{"compound": "Y2B4C", "space_group": "Immm", "method": "r2SCAN", "density of states at the Fermi energy [per eV per atom]": 0.22}